Task: estimate the r2SCAN+rVV10 result for La<sub>4</sub>IrSe<sub>2</sub>S (No. 10).
Answer: states at the Fermi level 0.63 per eV per atom

Q: What does r2SCAN give for Fe4Rh3Pt (Pmma)?
A: The mean Bader basin volume (Fe) is 10.2 Å³, the mean Bader basin volume (Rh) is 16.4 Å³ and the mean Bader basin volume (Pt) is 18.6 Å³.

Q: What does r2SCAN give for Y<sub>6</sub>BSe<sub>3</sub>S<sub>2</sub> (No. 12)?
A: The colour CIELAB (L*) is 57, the colour CIELAB (a*) is 8, the colour CIELAB (b*) is 10 and the colour CIELAB (C*) is 13.

Q: What does HSE06 give for a Mg substitutional on Y (Mg<sub>Y</sub>) in YAG (Y<sub>3</sub>Al<sub>5</sub>O<sub>12</sub>)?
A: The emission width at 300 K (electron capture at charge 0) is 0.77 eV.

Q: What does PET-OMat-S (machine-learned potential) give for CuFeBi (No. 129)?
A: The bulk modulus is 70 GPa.

Q: What does r2SCAN give for CaAgP (Pnma) (at 600 K)?
A: The cubic forces at classical thermal displacements percent of harmonic is 28, the four phonon percent of heat carrying phonons scattering is 25 and the tunnelling percent of conductivity is 24.

Task: estimate the r2SCAN result for ZnGaAlSe3Te (P1).
Answer: electron effective mass 0.19 electron masses

Q: What does r2SCAN+rVV10 give for C18H16N2O2S2 (P-1)?
A: The electrons per atom (filled shells, C 2p) is 2.7, the band centre from the valence band top (filled shells, C 2p) is -5.11 eV, the electrons per atom (filled shells, H 1s) is 0.7, the band centre from the valence band top (filled shells, H 1s) is -5.79 eV, the electrons per atom (filled shells, O 2p) is 4.4 and the band centre from the valence band top (filled shells, O 2p) is -4.84 eV.

Task: estimate the DD-r2SCANH with spin-orbit coupling result for TiGe<sub>2</sub>O<sub>6</sub> (No. 136).
Answer: calculated band gap 3.94 eV

Q: What does HSE06 give for Au2Al (C2/m) (remark: doubtful: it relaxed to a cell whose proportions differ from the given one's by over 8%)?
A: The lowest optical phonon at the zone centre (negative if imaginary) is 53.00 cm⁻¹.

Q: What does r2SCAN give for Mg<sub>6</sub>SiO<sub>8</sub> (No. 225)?
A: The shear modulus is 121 GPa, the Young's modulus is 289 GPa, the Poisson ratio is 0.20, the density is 3.50 g/cm³, the hydrostatic bulk modulus is 159 GPa and the universal anisotropy index is 0.11.

Q: What does r2SCAN+rVV10 with HSE06 band edges give for As on the S site (As<sub>S</sub>) in AgIn<sub>2</sub>AsS<sub>2</sub> (No. 119) (remark: further charges may be stable)?
A: The unpaired electrons (charge 0) is 1.

Q: What does r2SCAN give for YbNiAl (No. 189)?
A: The phonon energy below which half of the resistivity at 77 K lies is 12 meV.

Task: estimate the r2SCAN result for Mg2As2O5 (P-1).
Answer: shear modulus 34.4 GPa, Young's modulus 85.6 GPa, Poisson ratio 0.24, density 3.92 g/cm³, hydrostatic bulk modulus 48.7 GPa and universal anisotropy index 1.3

Task: estimate the PBEsol result for Al<sub>3</sub>AsSb<sub>2</sub> (No. 44).
Answer: longitudinal speed of sound in a polycrystal 4.968 km/s, transverse speed of sound in a polycrystal 2.784 km/s and elastic Debye temperature 307.9 K

Task: estimate the r2SCAN result for LaRh<sub>4</sub>As<sub>3</sub> (No. 123).
Answer: interband ε2 (3 eV) 10 and interband ε2 (5 eV) 9.2

Q: What does r2SCAN+rVV10 give for Ta2Se3S (P-1)?
A: The exfoliation energy is 21.9 meV/Å², the exfoliation energy is 75 meV/atom, the exfoliation energy from a better stacking is 23.6 meV/Å², the layer states at Fermi level is 0.48 per eV per atom and the layer work function is 4.87 eV.

Q: What does r2SCAN+rVV10 shifted to the HSE06 gap give for Rb2NbSCl5 (I4mm)?
A: The refractive index at long wavelengths is 1.98, the electronic permittivity is 3.90, the refractive index at 589 nm is 2.07, the birefringence at long wavelengths is 0.191, the birefringence at 589 nm is 0.252 and the Abbe number is 12.

Task: estimate the r2SCAN result for Mg5Pt4Ge (P4/mmm).
Answer: resistivity times mean free path along worst axis 14.8 ×10⁻¹⁶ Ω m²

Q: What does HSE06 give for KGaH4 (Pnma)?
A: The electronic permittivity is 2.68, the refractive index is 1.64, the birefringence is 0.009, the reflectance below the gap is 0.058 and the electronic polarisability is 7.61 Å³ per formula unit.

Q: What does r2SCAN give for TmMnGe (No. 189)?
A: The reflectance (450 nm) is 43 %, the reflectance (550 nm) is 49 %, the reflectance (633 nm) is 47 % and the reflectance (650 nm) is 47 %.

Q: What does r2SCAN+U give for orthorhombic NdFeO<sub>3</sub> (calculated at 600 K)?
A: The lattice thermal conductivity (a) is 2.7 W/(m K), the lattice thermal conductivity (b) is 3.4 W/(m K) and the lattice thermal conductivity (c) is 3.4 W/(m K).

Task: estimate the r2SCAN result for Cs<sub>2</sub>Cd<sub>3</sub>S<sub>4</sub> (No. 5).
Answer: density 4.53 g/cm³ and cohesive energy 2.85 eV/atom

Q: What does r2SCAN give for MgBeSe<sub>2</sub> (No. 122) (calculated at 600 K)?
A: The frequency below which heat is carried in 100 nm grains (50%) is 74 cm-1 and the frequency below which heat is carried in 100 nm grains (90%) is 147 cm-1.